When the point defect H$_{i}$ in Ge$_3$O$_4$ (No. 135) is calculated with HSE06, the E(+/-) - E$_{VBM}$ is 2.03 eV and the E$_{CBM}$ - E(+/-) is 1.15 eV. When interstitial S in GeSeS (P21/c) is calculated with HSE06, the E(+/0) - E$_{VBM}$ is 0.28 eV and the donor ionization energy (+/0) is 2.33 eV. We ran DD-RSH-CAM on the point defect H$_{i}$ in LiPrO$_2$ (No. 14) (remark: 4f levels left out) and found that its E(+/-) - E$_{VBM}$ is 4.19 eV and its E$_{CBM}$ - E(+/-) is 2.04 eV. When the point defect F$_{O}$ in Cu$_2$GaAlO$_4$ (No. 164) (crystallographic site 2d, x/a = 1/3, y/b = 2/3, z/c = 0.09) is calculated with r2SCAN with HSE06 band edges, the E(+/0) - E$_{VBM}$ is 2.80 eV and the donor ionization energy (+/0) is 0.09 eV. We ran r2SCAN with HSE06 band edges on the point defect V$_{Ba}$ in Ba$_3$SrZn$_2$W$_2$O$_{12}$ (No. 160) (site at 0 0 0.25, multiplicity 3, Wyckoff letter a) and found that its E(2+/2-) - E$_{VBM}$ is 1.04 eV and its E$_{CBM}$ - E(2+/2-) is 3.44 eV. When interstitial Al in Al4SnO7 (Pmn21) is calculated with HSE06 (remark: further charges may be stable), the E(3+/2+) - E$_{VBM}$ is 1.44 eV, the E$_{CBM}$ - E(3+/2+) is 3.23 eV, the E(2+/+) - E$_{VBM}$ is 2.36 eV and the E$_{CBM}$ - E(2+/+) is 2.31 eV. When the Zn$_{Ga}$–Al$_{Ga}$ complex in wurtzite gallium nitride (No. 186) is calculated with HSE06, the acceptor ionization energy (0/-) is 0.32 eV and the E$_{CBM}$ - E(0/-) is 2.87 eV. We ran HSE06 on Si on La's site next to Zr on La's site in hexagonal La2O3 (P-3m1) (remark: the host may rearrange around Si_La–Zr_La(0)) and found that its E(2+/0) - E$_{VBM}$ is 4.45 eV and its E$_{CBM}$ - E(2+/0) is 0.86 eV. When Se on O's site in La2SiO4Se (Pbcm) (site 8e at 0.45 0.23 0.62) is calculated with r2SCAN with HSE06 band edges (remark: further charges may be stable), the E(+/0) - E$_{VBM}$ is 0.67 eV and the donor ionization energy (+/0) is 3.08 eV. When the point defect V$_{Si}$ in wurtz-stannite copper zinc silicon sulfide is calculated with r2SCAN with HSE06 band edges (remark: further charges may be stable), the E(2-/3-) - E$_{VBM}$ is 1.98 eV and the E$_{CBM}$ - E(2-/3-) is 0.69 eV. When the point defect N$_{Si}$ in BaSi$_7$N$_{10}$ (No. 7) (site at 0.42 0.03 0.34, multiplicity 2, Wyckoff letter a) is calculated with r2SCAN with HSE06 band edges (remark: further charges may be stable), the E(+/-) - E$_{VBM}$ is 1.45 eV, the E$_{CBM}$ - E(+/-) is 3.82 eV, the E(-/2-) - E$_{VBM}$ is 3.31 eV, the E$_{CBM}$ - E(-/2-) is 1.97 eV, the E(2-/3-) - E$_{VBM}$ is 3.77 eV and the E$_{CBM}$ - E(2-/3-) is 1.50 eV. When the point defect Cr$_{Mg}$ in Bi$_2$MgO$_6$ (magnesium bismuthate) (No. 136) is calculated with r2SCAN with HSE06 band edges (remark: further charges may be stable), the E(3+/2+) - E$_{VBM}$ is 0.46 eV and the E$_{CBM}$ - E(3+/2+) is 0.58 eV. When the point defect V$_{Zr}$ in CaZr$_2$TeO$_8$ (No. 65) is calculated with r2SCAN with HSE06 band edges, the E(-/2-) - E$_{VBM}$ is 1.67 eV, the E$_{CBM}$ - E(-/2-) is 2.27 eV, the E(2-/3-) - E$_{VBM}$ is 2.54 eV, the E$_{CBM}$ - E(2-/3-) is 1.39 eV, the E(3-/4-) - E$_{VBM}$ is 2.61 eV and the E$_{CBM}$ - E(3-/4-) is 1.33 eV. We ran r2SCAN+rVV10 with HSE06 band edges on Hg on In's site in HgIn4As4Se (R3m) (site 3a at 0 0 0.6) and found that its acceptor ionization energy (0/-) is 0.03 eV and its E$_{CBM}$ - E(0/-) is 0.27 eV. When the point defect Cl$_{O}$ in BaMg$_3$(CO$_3$)$_4$ (No. 155) (Wyckoff 9e, x = 0.87, y = 0, z = 0.5) is calculated with HSE06, the E(+/0) - E$_{VBM}$ is 4.15 eV, the donor ionization energy (+/0) is 2.66 eV, the acceptor ionization energy (0/-) is 4.27 eV and the E$_{CBM}$ - E(0/-) is 2.55 eV. When interstitial F in LiTiF5 (C2/c) is calculated with DD-RSH-CAM, the E(+/0) - E$_{VBM}$ is 4.60 eV, the donor ionization energy (+/0) is 6.21 eV, the acceptor ionization energy (0/-) is 4.74 eV and the E$_{CBM}$ - E(0/-) is 6.06 eV. We ran r2SCAN with HSE06 band edges on the point defect Al$_{Zr}$ in tetragonal perovskite SZO (remark: The perfect crystal gains by a distortion that a defect or a carrier set off in another calculation, so it is probably unstable at 0 K, and these numbers are for the undistorted form) and found that its E(2+/+) - E$_{VBM}$ is 0.92 eV, its E$_{CBM}$ - E(2+/+) is 4.30 eV, its acceptor ionization energy (0/-) is 1.21 eV and its E$_{CBM}$ - E(0/-) is 4.02 eV. We ran r2SCAN with HSE06 band edges on the point defect Vac$_{V}$ in LaV$_3$O$_9$ (No. 11) (Wyckoff 2e, x = 0.74, y = 0.25, z = 0.35) and found that its E(+/0) - E$_{VBM}$ is 1.24 eV, its donor ionization energy (+/0) is 2.96 eV, its acceptor ionization energy (0/-) is 1.82 eV, its E$_{CBM}$ - E(0/-) is 2.38 eV, its E(-/2-) - E$_{VBM}$ is 2.60 eV and its E$_{CBM}$ - E(-/2-) is 1.60 eV. We ran r2SCAN with HSE06 band edges on the point defect P$_{Si}$ in ZnBeSi$_2$N$_4$ (No. 82) (2b position, fractional coordinates 0, 0, 0.5) and found that its E(+/0) - E$_{VBM}$ is 4.71 eV and its donor ionization energy (+/0) is 0.07 eV. We ran r2SCAN with HSE06 band edges on the point defect Bi$_{i}$ in α-bismuth tetratitanate (remark: further charges may be stable) and found that its E(3+/+) - E$_{VBM}$ is 3.14 eV and its E$_{CBM}$ - E(3+/+) is 0.45 eV. We ran HSE06 on the point defect V$_{Sc}$ in Sc$_2$S$_3$ (scandium(III) sulfide) (No. 2) (Wyck. 2i, x/a = 0.33, y/b = 0.75, z/c = 0.75) and found that its E(-/3-) - E$_{VBM}$ is 0.74 eV and its E$_{CBM}$ - E(-/3-) is 1.49 eV. When the point defect Al$_{Mg}$ in MgCd$_2$S$_3$ (No. 44) is calculated with r2SCAN with HSE06 band edges, the E(+/0) - E$_{VBM}$ is 2.73 eV and the donor ionization energy (+/0) is 0.05 eV. We ran r2SCAN with HSE06 band edges on the point defect S$_{i}$ in CdZn$_4$S$_5$ (No. 156) (remark: further charges may be stable) and found that its E(0/2-) - E$_{VBM}$ is 2.33 eV and its E$_{CBM}$ - E(0/2-) is 0.23 eV. When the Zr$_{Hf}$–C$_{O}$ complex in baddeleyite-type hafnia is calculated with r2SCAN, the E(4+/3+) - E$_{VBM}$ is 1.73 eV, the E(3+/+) - E$_{VBM}$ is 2.02 eV and the E(+/2-) - E$_{VBM}$ is 2.19 eV. We ran r2SCAN+rVV10 with HSE06 band edges on interstitial Hg in Hg3ZnS4 (P-43m) (remark: further charges may be stable) and found that its E(2+/+) - E$_{VBM}$ is 1.03 eV, its E$_{CBM}$ - E(2+/+) is 0.01 eV, its E(+/0) - E$_{VBM}$ is 1.04 eV and its donor ionization energy (+/0) is 0.00 eV. We ran HSE06 on the point defect Si$_{N}$ in Be$_2$PN$_3$ (No. 36) (site at 0 0.35 0.86, multiplicity 4, Wyckoff letter a) (remark: further charges may be stable) and found that its E(3+/+) - E$_{VBM}$ is 2.28 eV, its E$_{CBM}$ - E(3+/+) is 4.05 eV, its E(+/0) - E$_{VBM}$ is 2.34 eV, its donor ionization energy (+/0) is 3.99 eV, its acceptor ionization energy (0/-) is 3.60 eV and its E$_{CBM}$ - E(0/-) is 2.73 eV. We ran HSE06 on the point defect Cl$_{O}$ in MgZn$_3$O$_4$ (No. 8) (site at 0.31 0 0.3, multiplicity 2, Wyckoff letter a) and found that its E(+/0) - E$_{VBM}$ is 3.02 eV and its donor ionization energy (+/0) is 0.05 eV. We ran r2SCAN+rVV10 with HSE06 band edges on the point defect V$_{Se}$ in B1 lead selenide (remark: further charges may be stable) and found that its E(2+/0) - E$_{VBM}$ is 0.60 eV and its E$_{CBM}$ - E(2+/0) is 0.12 eV. We ran r2SCAN with HSE06 band edges on the point defect Si$_{Ga}$ in AgCuGa$_2$O$_4$ (No. 187) and found that its E(+/0) - E$_{VBM}$ is 1.58 eV and its donor ionization energy (+/0) is 0.06 eV. When interstitial O in Ba3Nb2O2(PO4)4 (P-1) is calculated with DD-RSH-CAM, the E(0/2-) - E$_{VBM}$ is 4.78 eV and the E$_{CBM}$ - E(0/2-) is 2.42 eV. We ran HSE06 on an Er-on-Cu substitution in copper magnesium aluminum selenide (CuMg₂AlSe₄) (I4̄2m) (remark: 4f levels left out) and found that its E(2+/+) - E$_{VBM}$ is 2.05 eV, its E$_{CBM}$ - E(2+/+) is 0.66 eV, its E(+/0) - E$_{VBM}$ is 2.26 eV and its donor ionization energy (+/0) is 0.46 eV. When the Y$_{Ca}$–Y$_{Ca}$ complex in fluorite calcium fluoride is calculated with PBE0 (remark: the host may rearrange around Y_Ca–Y_Ca(0); the host may rearrange around Y_Ca–Y_Ca(-1)), the acceptor ionization energy (0/-) is 9.12 eV.